1. TaVB2 [Amm2]: DFT-r2SCAN volume of the conventional unit cell 81.36 Å³, number of atoms in the cell 8
2. Sn₂Ga₂O₅ [Ccc2]: r2SCAN+rVV10 volume of the conventional unit cell 601.9 Å³, number of formula units Z 4
3. Mo₂TbKO₈ [Pbcn]: DFT-r2SCAN volume of the conventional unit cell 746.4 Å³, number of atoms in the cell 48, volume per atom 15.55 Å³
4. HfScYMgO₆ [R3]: DFT-r2SCAN volume of the conventional unit cell (hexagonal axes) 364.3 Å³, number of atoms in the cell 30